Simulation summary

crystal & space group & system & method & remark & result \\
\hline
Y$_{3}$BiO$_{7}$ & P$\bar{1}$ & holes & HSE06 with spin–orbit coupling & - & Seebeck coefficient at 300 K (doping 1e+18 per cm³) 678 μV/K; Seebeck coefficient at 300 K (doping 1e+19 per cm³) 480 μV/K; Seebeck coefficient at 300 K (doping 1e+20 per cm³) 286 μV/K; Seebeck coefficient at 300 K (doping 1e+21 per cm³) 120 μV/K \\
Cd$_{4}$ZnSe$_{5}$ & R3m & holes & HSE06 with spin–orbit coupling & - & Seebeck coefficient at 300 K (doping 1e+18 per cm³) 448 μV/K; Seebeck coefficient at 300 K (doping 1e+19 per cm³) 260 μV/K; Seebeck coefficient at 300 K (doping 1e+20 per cm³) 117 μV/K; Seebeck coefficient at 300 K (doping 1e+21 per cm³) 43 μV/K \\
Sr$_{2}$CuZn$_{2}$P$_{3}$ & P6$_{3}$/mmc & holes & r²SCAN with spin–orbit coupling & The undoped crystal's own electrons and holes change the coefficient by 10 μV/K or more up to 10¹⁹ per cm³ at 600 K and up to 10²⁰ at 900 K, and the second set's often at heavier doping and lower temperature too. Those values hang on the gap, and on giving electrons and holes the same relaxation time. r2SCAN usually makes a gap too narrow. HSE06 gives these bands a gap of 0.81 eV & Seebeck coefficient at 300 K (doping 1e+18 per cm³) 464 μV/K; Seebeck coefficient at 300 K (doping 1e+19 per cm³) 274 μV/K; Seebeck coefficient at 300 K (doping 1e+20 per cm³) 111 μV/K; Seebeck coefficient at 300 K (doping 1e+21 per cm³) 13 μV/K \\
AgHgSBr & Pmma & CB electrons & r²SCAN with spin–orbit coupling & - & Seebeck coefficient at 300 K (doping 1e+18 per cm³) -353 μV/K; Seebeck coefficient at 300 K (doping 1e+19 per cm³) -168 μV/K; Seebeck coefficient at 300 K (doping 1e+20 per cm³) -47 μV/K \\